First-principles data

crystal, space group, case, method, result
Ru5Pt, P-62m, "(10-11) surface plane, terminated by half a plane of Ru, with Ru, Ru and Pt beneath", DFT-r2SCAN, outward relaxation of surface Ru atoms relative to the slab center -0.19 angstrom
SrTe3O8, P42/m, "(110) surface plane, terminated by half a plane of Sr, with O beneath", DFT-r2SCAN, outward relaxation of surface Sr atoms relative to the slab center -0.57 angstrom
vanadium(V) fluoride, Pnma, "(100) surface plane, terminated by 2 F (out of VF2), with half a plane of F, half a plane of F, V, V (out of VF2), F, 3 F, 3 F, F, VF2, V and 4 F beneath", r2SCAN+rVV10, outward relaxation of surface F atoms relative to the slab center -0.10 angstrom
TbAl4, Imma, "(011) surface plane, terminated by half a plane of Al, with Al and Al beneath", DFT-r2SCAN, outward relaxation of surface Al atoms relative to the slab center -0.41 angstrom
Na3Fe(CO3)(PO4), P21/m, "(001) surface, ending in NaO over C and O", r2SCAN+U, outward relaxation of surface O atoms relative to the slab center 0.00 angstrom; outward relaxation of surface Na atoms relative to the slab center -0.14 angstrom
elemental rhodium, Fm-3m, "(100) surface plane, Rh-terminated, with Rh beneath", DFT-r2SCAN, outward relaxation of surface Rh atoms relative to the slab center -0.07 angstrom
DyIrIn, P-62m, "(10-10) surface plane, Dy-terminated, with Ir beneath", DFT-r2SCAN, outward relaxation of surface Dy atoms relative to the slab center -0.22 angstrom
Sc2Al, P63/mmc, "(11-20) surface plane, Sc2Al-terminated, with Sc2Al beneath", DFT-r2SCAN, outward relaxation of surface Al atoms relative to the slab center -0.09 angstrom
tetragonal BaNi2As2, I4/mmm, "(101) surface, ending in As over Ni", DFT-r2SCAN, outward relaxation of surface As atoms relative to the slab center 0.05 angstrom
SrGeO3, P21/c, "(012) surface, ending in O over 3 O", DFT-r2SCAN, outward relaxation of surface O atoms relative to the slab center 0.06 angstrom
LaZnSbO, P4/nmm, "(101) surface plane, Sb-terminated, with ZnO beneath", DFT-r2SCAN, outward relaxation of surface Sb atoms relative to the slab center 0.20 angstrom
orthorhombic caesium lead bromide, Pnma, "(100) surface plane, Br-terminated, with Cs beneath", r2SCAN+rVV10, outward relaxation of surface Br atoms relative to the slab center -0.02 angstrom
L12 NbRu3, Pm-3m, "(111) surface plane, NbRu3-terminated, with NbRu3 beneath", DFT-r2SCAN, outward relaxation of surface Nb atoms relative to the slab center -0.13 angstrom; outward relaxation of surface Ru atoms relative to the slab center -0.07 angstrom
Li2MnSiO4, Pmn21, "(120) surface, ending in Li over MnO, O and LiO", r2SCAN+U, outward relaxation of surface Li atoms relative to the slab center -0.13 angstrom
Co3In2O8, C2/m, "(31-1) surface plane, terminated by 2 O, with Co beneath", DFT-r2SCAN, outward relaxation of surface O atoms relative to the slab center 0.02 angstrom
HfSe3, Cmcm, "(110) surface, ending in Se over Se and Hf", r2SCAN+rVV10, outward relaxation of surface Se atoms relative to the slab center 0.26 angstrom